r²SCAN predicts that CaIn₂TiO₆ (calcium indium titanium oxide) in R3 has a volume of the conventional unit cell (hexagonal axes, Z = 3) of 373.4 Å³. GAM predicts that L10 FePd (remark: not the ground state) has a volume of the conventional unit cell (2 atoms) of 29.19 Å³ and a volume per atom of 14.59 Å³. r²SCAN gives At₄RaSr in Pm a volume of the conventional unit cell (6 atoms) of 310.9 Å³. r²SCAN predicts that PdCdAs (palladium cadmium arsenide) in I4/mmm has a volume of the conventional unit cell of 226.8 Å³ and a number of atoms in the cell of 12. GFN1-xTB (tight binding) gives Ge₆SiSn₅ in P31m a volume of the conventional unit cell of 325.9 Å³ and a number of formula units Z of 1. HSE06 predicts that B₃LuO₉Sr₃ in P6₃mc has a volume of the conventional unit cell (Z = 2) of 407.7 Å³ and a volume per atom of 12.74 Å³. PBE+D3(BJ) predicts that SSe₈ in P1 has a volume of the conventional unit cell of 216.4 Å³ and a number of atoms in the cell of 9. r²SCAN gives Na2Li2B2O5 in Cmcm a volume of the conventional unit cell (Z = 4) of 436.9 Å³ and a volume per atom of 9.930 Å³. MACE-MPA-0 (machine-learned potential) predicts that Ir₂Si₃ (iridium silicide) in P-4c2 has a volume of the conventional unit cell (20 atoms) of 281.9 Å³ and a volume per atom of 14.09 Å³. LDA predicts that BaIn2O4 in P21/c has a volume of the conventional unit cell (Z = 8) of 796.3 Å³. MACE-MPA-0 (machine-learned potential) gives intermetallic Rh₃Al₄ in Cm a volume of the conventional unit cell of 210.6 Å³ and a number of atoms in the cell of 14. r²SCAN gives AsGeLa₂Pd₂ in P-6m2 a volume of the conventional unit cell (6 atoms) of 137.0 Å³ and a volume per atom of 22.84 Å³. HSE06 predicts that LaZn3N3 in P63/m has a volume of the conventional unit cell (Z = 2) of 207.9 Å³ and a volume per atom of 14.85 Å³. BLYP predicts that intermetallic Nb₃Au₂ in I4/mmm has a volume of the conventional unit cell of 188.0 Å³ and a number of atoms in the cell of 10. r²SCAN+rVV10 predicts that CsAuAmSe3 in Cmcm has a volume of the conventional unit cell (24 atoms) of 713.0 Å³. r²SCAN predicts that intermetallic La₃Ru₂Sn₃ in C2/m has a volume of the conventional unit cell (Z = 2) of 417.6 Å³.